{"formula": "Re3SnAs4P2", "sg": "I4/mmm", "case": "element: Sn", "xc": "a learned potential, harmonic, at constant volume, on a structure that the potential relaxed and DFT didn't", "constant-volume heat capacity CV at 298 K (MLIP, harmonic approximation) [J/(mol K)]": 227}
{"formula": "Na2HgGe", "sg": "Cmcm", "case": "element: Na", "xc": "PET-OMAD, harmonic, at constant volume, on a structure that the potential relaxed and DFT didn't", "constant-volume heat capacity CV at 298 K (MLIP, harmonic approximation) [J/(mol K)]": 97.2}
{"formula": "TlNiCoSe2", "sg": "I-4m2", "xc": "a learned potential, harmonic, at constant volume, on a structure that the potential relaxed and DFT didn't", "constant-volume heat capacity CV at 298 K (MLIP, harmonic approximation) [J/(mol K)]": 119.5}
{"formula": "CsOH·2H2O", "sg": "P4mm", "xc": "a learned potential, harmonic, at constant volume, on a structure that the potential relaxed and DFT didn't", "constant-volume heat capacity CV at 298 K (MLIP, harmonic approximation) [J/(mol K)]": 118.8}
{"formula": "Ti3RhH4", "sg": "P4/mmm", "xc": "a learned potential, harmonic, at constant volume, on a structure that the potential relaxed and DFT didn't", "constant-volume heat capacity CV at 298 K (MLIP, harmonic approximation) [J/(mol K)]": 99.2}
{"formula": "Y2NiPd3Ge4", "sg": "P-4m2", "case": "element: Y", "xc": "a learned potential, harmonic, at constant volume, on a structure that the potential relaxed and DFT didn't", "constant-volume heat capacity CV at 298 K (MLIP, harmonic approximation) [J/(mol K)]": 237}
{"formula": "Na2LiB3O6", "sg": "C2/c", "case": "element: Li", "xc": "a learned potential, harmonic, at constant volume, on a structure that the potential relaxed and DFT didn't", "constant-volume heat capacity CV at 298 K (MLIP, harmonic approximation) [J/(mol K)]": 188}
{"formula": "LiMgFeF6", "sg": "Cmmm", "xc": "PET-OMat, harmonic, at constant volume, on a structure that the potential relaxed and DFT didn't", "constant-volume heat capacity CV at 298 K (MLIP, harmonic approximation) [J/(mol K)]": 187.2}
{"formula": "Zr5Os", "sg": "C2/m", "xc": "a learned potential, harmonic, at constant volume, on a structure that the potential relaxed and DFT didn't", "constant-volume heat capacity CV at 298 K (MLIP, harmonic approximation) [J/(mol K)]": 144.0}
{"formula": "KLi4Br5", "sg": "P21", "xc": "a learned potential, harmonic, at constant volume, on a structure that the potential relaxed and DFT didn't", "constant-volume heat capacity CV at 298 K (MLIP, harmonic approximation) [J/(mol K)]": 230}
{"formula": "LiZnSiPN4", "sg": "I-4", "case": "element: N", "xc": "a learned potential, harmonic, at constant volume, on a structure that the potential relaxed and DFT didn't", "constant-volume heat capacity CV at 298 K (MLIP, harmonic approximation) [J/(mol K)]": 116.8}
{"formula": "NaBO2", "sg": "P21/c", "xc": "a learned potential, harmonic, at constant volume, on a structure that the potential relaxed and DFT didn't", "constant-volume heat capacity CV at 298 K (MLIP, harmonic approximation) [J/(mol K)]": 63.6, "experiment": "NaBO2 (R-3c): heat capacity = 65.9 J/(mol K) (298.15 K)"}